[PBEsol] CdNTi₃ [Pm3̄m]: net magnetic moment = 0.00 μB/formula unit